First-principles data

Formula  Space group  Method  Result
Sr₅Ga₅Sn  P-6m2  PET-MAD-S 1.6 (machine-learned potential)  volume of the conventional unit cell 304.2 Å³; number of formula units Z 1
Zn3InGaO6  R3m  DFT-PBEsol  volume of the conventional unit cell (hexagonal axes, Z = 3) 389.6 Å³